Computed values

| crystal | symmetry | system | functional | result | expt. |
|---|---|---|---|---|---|
| tetragonal AgGaSe₂ | P-4m2, No. 115 | element: Ag | a learned potential, harmonic, on a structure that the potential relaxed and DFT didn't | upper edge divided by lower edge of the lowest-frequency gap in the phonon spectrum computed with a machine-learning force field (1 without a gap) 1.1; MLIP zero-point energy E_ZPE 26.8 meV atom⁻¹; MLIP vibrational entropy S_vib at 298 K 160.4 J/(mol K); centroid of the Ag partial VDOS from a machine-learned force field (MLFF) 79 cm^-1 | AgGaSe2 (I-42d): standard entropy 159.6 J/(mol K) (298 K, EMF) |
| rhombohedral CdCoTc₂O₆ | R3, No. 146 | - | a learned potential, harmonic, on a structure that the potential relaxed and DFT didn't | upper edge divided by lower edge of the lowest-frequency gap in the phonon spectrum computed with a machine-learning force field (1 without a gap) 1.11; MLIP zero-point energy E_ZPE 64.5 meV atom⁻¹; MLIP vibrational entropy S_vib at 298 K 197 J/(mol K) | - |
| trigonal In₃Bi₂ | P-3m1, No. 164 | - | a learned potential, harmonic, on a structure that the potential relaxed and DFT didn't | upper edge divided by lower edge of the lowest-frequency gap in the phonon spectrum computed with a machine-learning force field (1 without a gap) 1; MLIP zero-point energy E_ZPE 12.2 meV atom⁻¹; MLIP vibrational entropy S_vib at 298 K 288.5 J/(mol K) | - |
| trigonal SrCdAsH | P3m1, No. 156 | - | a learned potential, harmonic, on a structure that the potential relaxed and DFT didn't | upper edge divided by lower edge of the lowest-frequency gap in the phonon spectrum computed with a machine-learning force field (1 without a gap) 1.2; MLIP zero-point energy E_ZPE 58.5 meV atom⁻¹; MLIP vibrational entropy S_vib at 298 K 128.0 J/(mol K) | - |
| monoclinic NdC₄SeI | Pm, No. 6 | - | a learned potential, harmonic, on a structure that the potential relaxed and DFT didn't | upper edge divided by lower edge of the lowest-frequency gap in the phonon spectrum computed with a machine-learning force field (1 without a gap) 1; MLIP zero-point energy E_ZPE 108.7 meV atom⁻¹; MLIP vibrational entropy S_vib at 298 K 162.4 J/(mol K) | - |
| orthorhombic CsInGeTe₄ | I222, No. 23 | element: In | PET-MAD, harmonic (on a structure that the potential relaxed and DFT didn't) | upper edge divided by lower edge of the lowest-frequency gap in the phonon spectrum computed with a machine-learning force field (1 without a gap) 1.09; MLIP zero-point energy E_ZPE 18.8 meV atom⁻¹; MLIP vibrational entropy S_vib at 298 K 348.6 J/(mol K); lattice specific heat C_v at 298 K (harmonic phonons, ML potential) 169.4 J/(mol K); centroid of the In partial VDOS from a machine-learned force field (MLFF) 116 cm^-1; MLIP-predicted per-axis RMS thermal displacement of In atoms at 298 K 0.191 Å | - |
| orthorhombic LaThIr₂H₄ | Amm2, No. 38 | element: H | PET-MAD, harmonic (on a structure that the potential relaxed and DFT didn't) | upper edge divided by lower edge of the lowest-frequency gap in the phonon spectrum computed with a machine-learning force field (1 without a gap) 4.68; MLIP zero-point energy E_ZPE 115.7 meV atom⁻¹; MLIP vibrational entropy S_vib at 298 K 187.2 J/(mol K); lattice specific heat C_v at 298 K (harmonic phonons, ML potential) 116.0 J/(mol K); centroid of the H partial VDOS from a machine-learned force field (MLFF) 1144 cm^-1; MLIP-predicted per-axis RMS thermal displacement of H atoms at 298 K 0.145 Å | - |
| NaAuF4 | P4/mbm | element: Na | a learned potential, harmonic, on a structure that the potential relaxed and DFT didn't | upper edge divided by lower edge of the lowest-frequency gap in the phonon spectrum computed with a machine-learning force field (1 without a gap) 1.91; MLIP zero-point energy E_ZPE 48.9 meV atom⁻¹; MLIP vibrational entropy S_vib at 298 K 168.6 J/(mol K); centroid of the Na partial VDOS from a machine-learned force field (MLFF) 149 cm^-1; MLIP-predicted per-axis RMS thermal displacement of Na atoms at 298 K 0.141 Å | - |
| Pd2Si | P-62m | - | a learned potential, harmonic, on a structure that the potential relaxed and DFT didn't | upper edge divided by lower edge of the lowest-frequency gap in the phonon spectrum computed with a machine-learning force field (1 without a gap) 1.21; MLIP zero-point energy E_ZPE 35.9 meV atom⁻¹; MLIP vibrational entropy S_vib at 298 K 95.1 J/(mol K) | - |
| orthorhombic Tl₅Tm₂Bi₃Te₁₀ | Cmcm, No. 63 | element: Tl | a learned potential, harmonic, on a structure that the potential relaxed and DFT didn't | upper edge divided by lower edge of the lowest-frequency gap in the phonon spectrum computed with a machine-learning force field (1 without a gap) 1; MLIP zero-point energy E_ZPE 13.5 meV atom⁻¹; MLIP vibrational entropy S_vib at 298 K 1090 J/(mol K); centroid of the Tl partial VDOS from a machine-learned force field (MLFF) 39 cm^-1; MLIP-predicted per-axis RMS thermal displacement of Tl atoms at 298 K 0.174 Å | - |
| orthorhombic NaAlF₄ | Pnma, No. 62 | - | a learned potential, harmonic, on a structure that the potential relaxed and DFT didn't | upper edge divided by lower edge of the lowest-frequency gap in the phonon spectrum computed with a machine-learning force field (1 without a gap) 1; MLIP zero-point energy E_ZPE 62.0 meV atom⁻¹; MLIP vibrational entropy S_vib at 298 K 127.2 J/(mol K) | - |
| monoclinic CsTa(PO₄)₂ | P2₁/m, No. 11 | - | a learned potential, harmonic, on a structure that the potential relaxed and DFT didn't | upper edge divided by lower edge of the lowest-frequency gap in the phonon spectrum computed with a machine-learning force field (1 without a gap) 1.14; MLIP zero-point energy E_ZPE 88.0 meV atom⁻¹; MLIP vibrational entropy S_vib at 298 K 245 J/(mol K) | - |
| tetragonal Li₅IrGe₂ | P-4m2, No. 115 | - | PET-MAD, harmonic, on a structure that the potential relaxed and DFT didn't | upper edge divided by lower edge of the lowest-frequency gap in the phonon spectrum computed with a machine-learning force field (1 without a gap) 1.05; MLIP zero-point energy E_ZPE 47.7 meV atom⁻¹; MLIP vibrational entropy S_vib at 298 K 206.4 J/(mol K) | - |
| monoclinic In₅Sb | C2/m, No. 12 | - | a learned potential, harmonic, on a structure that the potential relaxed and DFT didn't | upper edge divided by lower edge of the lowest-frequency gap in the phonon spectrum computed with a machine-learning force field (1 without a gap) 1; MLIP zero-point energy E_ZPE 13.7 meV atom⁻¹; MLIP vibrational entropy S_vib at 298 K 324.6 J/(mol K) | - |
| cubic Pb₂Si₃O₈ | I-43m, No. 217 | - | a learned potential, harmonic, on a structure that the potential relaxed and DFT didn't | upper edge divided by lower edge of the lowest-frequency gap in the phonon spectrum computed with a machine-learning force field (1 without a gap) 1.65; MLIP zero-point energy E_ZPE 84.8 meV atom⁻¹; MLIP vibrational entropy S_vib at 298 K 252 J/(mol K) | - |
| triclinic KNa₃Ca₄B₄O₁₂ | P1, No. 1 | - | a learned potential, harmonic, on a structure that the potential relaxed and DFT didn't | upper edge divided by lower edge of the lowest-frequency gap in the phonon spectrum computed with a machine-learning force field (1 without a gap) 1.36; MLIP zero-point energy E_ZPE 84.3 meV atom⁻¹; MLIP vibrational entropy S_vib at 298 K 458 J/(mol K) | - |
| LaRu4Ge4 | P4/mmm | element: Ge | a learned potential, harmonic, on a structure that the potential relaxed and DFT didn't | upper edge divided by lower edge of the lowest-frequency gap in the phonon spectrum computed with a machine-learning force field (1 without a gap) 1; MLIP zero-point energy E_ZPE 31.7 meV atom⁻¹; MLIP vibrational entropy S_vib at 298 K 290.7 J/(mol K); centroid of the Ge partial VDOS from a machine-learned force field (MLFF) 193 cm^-1; MLIP-predicted per-axis RMS thermal displacement of Ge atoms at 298 K 0.065 Å | - |
| rhombohedral Al₃CrO₆ | R3, No. 146 | - | PET-OMat, harmonic (on a structure that the potential relaxed and DFT didn't) | upper edge divided by lower edge of the lowest-frequency gap in the phonon spectrum computed with a machine-learning force field (1 without a gap) 1; MLIP zero-point energy E_ZPE 84.8 meV atom⁻¹; MLIP vibrational entropy S_vib at 298 K 118 J/(mol K); lattice specific heat C_v at 298 K (harmonic phonons, ML potential) 168 J/(mol K) | - |
| monoclinic Na₃CrF₆ | P2₁/c, No. 14 | element: Cr | PET-OMat, harmonic (on a structure that the potential relaxed and DFT didn't) | upper edge divided by lower edge of the lowest-frequency gap in the phonon spectrum computed with a machine-learning force field (1 without a gap) 1.22; MLIP zero-point energy E_ZPE 45.9 meV atom⁻¹; MLIP vibrational entropy S_vib at 298 K 269 J/(mol K); lattice specific heat C_v at 298 K (harmonic phonons, ML potential) 217 J/(mol K); centroid of the Cr partial VDOS from a machine-learned force field (MLFF) 330 cm^-1 | - |
| hexagonal LiYPd₂Bi₂ | P6₃/mmc, No. 194 | - | a learned potential, harmonic, on a structure that the potential relaxed and DFT didn't | upper edge divided by lower edge of the lowest-frequency gap in the phonon spectrum computed with a machine-learning force field (1 without a gap) 1.39; MLIP zero-point energy E_ZPE 23.7 meV atom⁻¹; MLIP vibrational entropy S_vib at 298 K 255.6 J/(mol K) | - |
| monoclinic ZnOH₂I₂ | P2₁, No. 4 | - | a learned potential, harmonic, on a structure that the potential relaxed and DFT didn't | upper edge divided by lower edge of the lowest-frequency gap in the phonon spectrum computed with a machine-learning force field (1 without a gap) 1.15; MLIP zero-point energy E_ZPE 120.4 meV atom⁻¹; MLIP vibrational entropy S_vib at 298 K 201.6 J/(mol K) | - |
| trigonal KAg₃S₂ | P-3m1, No. 164 | element: K | a learned potential, harmonic, on a structure that the potential relaxed and DFT didn't | upper edge divided by lower edge of the lowest-frequency gap in the phonon spectrum computed with a machine-learning force field (1 without a gap) 1.46; MLIP zero-point energy E_ZPE 26.5 meV atom⁻¹; MLIP vibrational entropy S_vib at 298 K 255.6 J/(mol K); centroid of the K partial VDOS from a machine-learned force field (MLFF) 75 cm^-1; MLIP-predicted per-axis RMS thermal displacement of K atoms at 298 K 0.206 Å | - |
| tetragonal CaAu₂Ge₂ | I4/mmm, No. 139 | element: Ca | a learned potential, harmonic, on a structure that the potential relaxed and DFT didn't | upper edge divided by lower edge of the lowest-frequency gap in the phonon spectrum computed with a machine-learning force field (1 without a gap) 1.45; MLIP zero-point energy E_ZPE 22.4 meV atom⁻¹; MLIP vibrational entropy S_vib at 298 K 220.5 J/(mol K); centroid of the Ca partial VDOS from a machine-learned force field (MLFF) 140 cm^-1; MLIP-predicted per-axis RMS thermal displacement of Ca atoms at 298 K 0.112 Å | - |
| orthorhombic SrCdO₂ | Pmmm, No. 47 | - | a learned potential, harmonic, on a structure that the potential relaxed and DFT didn't | upper edge divided by lower edge of the lowest-frequency gap in the phonon spectrum computed with a machine-learning force field (1 without a gap) 1; MLIP zero-point energy E_ZPE 43.3 meV atom⁻¹; MLIP vibrational entropy S_vib at 298 K 110.0 J/(mol K) | - |